Crystal & Functional & Remark & Vibrational specific heat (harmonic, T = 100 K) [kJ/(kg K)] & Vibrational specific heat (harmonic, T = 150 K) [kJ/(kg K)] & Vibrational specific heat (harmonic, T = 200 K) [kJ/(kg K)] & Vibrational specific heat (harmonic, T = 250 K) [kJ/(kg K)] & Vibrational specific heat (harmonic, T = 300 K) [kJ/(kg K)] & Vibrational specific heat (harmonic, T = 400 K) [kJ/(kg K)] \\
\hline
a-Fe$_{69}$Ti$_{14}$P$_{17}$ & DFT-r2SCAN & a learned potential made the glass; some cells are partly ordered & 0.257 & 0.351 & 0.402 & 0.430 & 0.448 & 0.466 \\